Q: What does GGA-PBEsol give for tetragonal ordered Ge0.875Si0.125 [P-4m2, no. 115] (+2% uniaxial strain along [100], other dimensions held)?
A: The lowest optical phonon at the zone centre (negative if imaginary) is 67.19 cm⁻¹.

Q: What does PET-OMat-S (machine-learned potential) give for cubic MgCr4Mo [F-43m, no. 216]?
A: The lowest optical phonon at the zone centre (negative if imaginary) is 184.3 cm⁻¹.

Q: What does GFN1-xTB (tight binding) give for orthorhombic InAlGa4N6 [Cmmm, no. 65] (+1.6% uniaxial strain along [001])?
A: The lowest optical phonon at the zone centre (negative if imaginary) is -106.2 cm⁻¹.

Q: What does PET-OMat-S (machine-learned potential) give for trigonal Sc3N2 [P-3m1, no. 164] (+0.5% biaxial strain in the (0001) plane)?
A: The lowest optical phonon at the zone centre (negative if imaginary) is 141.6 cm⁻¹.

Task: estimate the PET-MAD-S 1.6 (machine-learned potential) result for tetragonal Tl2ZnSe4 [I-42m, no. 121].
Answer: lowest optical phonon at the zone centre (negative if imaginary) 46.23 cm⁻¹, mean lattice thermal conductivity at 300 K 3.125 W/(m K), lattice thermal conductivity across the c axis at 300 K 3.110 W/(m K), lattice thermal conductivity along the c axis at 300 K 3.156 W/(m K) and mean lattice thermal conductivity at 300 K with a single isotope of each element 3.153 W/(m K)

Q: What does BEEF-vdW give for orthorhombic gold difluoride (AuF2) [Cmce, no. 64] (remark: doubtful: it relaxed to a cell whose proportions differ from the given one's by over 8%)?
A: The lowest optical phonon at the zone centre (negative if imaginary) is -42.63 cm⁻¹.

Task: estimate the HSE06+D3 result for monoclinic PNO2F6 [C2/m, no. 12] (at 1 GPa).
Answer: lowest optical phonon at the zone centre (negative if imaginary) 47.42 cm⁻¹

Q: What does r²SCAN give for ZnMg3S3Se [R3m] (+1.5% biaxial strain in the (11-20) plane, other dimensions held)?
A: The lowest optical phonon at the zone centre (negative if imaginary) is 46.14 cm⁻¹, the mean electronic relative permittivity is 4.283 and the long-wavelength refractive index (mean over directions) is 2.070.

Q: What does MACE-MPA-0 (machine-learned potential) give for tetragonal PdLaGeO [P4/nmm, no. 129] (remark: doubtful: it relaxed to a cell whose proportions differ from the given one's by over 8%)?
A: The lowest optical phonon at the zone centre (negative if imaginary) is -63.48 cm⁻¹.

Task: estimate the GGA-PBEsol result for monoclinic KHClI [Pm, no. 6] (at 2 GPa).
Answer: lowest optical phonon at the zone centre (negative if imaginary) 52.85 cm⁻¹, mean electronic relative permittivity 3.376 and long-wavelength refractive index (mean over directions) 1.837

Task: estimate the Hartree-Fock result for tetragonal NbAlCa2O6 [I4/m, no. 87] (on the lattice of Sr2AlNbO6).
Answer: lowest optical phonon at the zone centre (negative if imaginary) -97.61 cm⁻¹

Task: estimate the PET-MAD-S 1.6 (machine-learned potential) result for SrYF5 [Immm].
Answer: lowest optical phonon at the zone centre (negative if imaginary) -67.14 cm⁻¹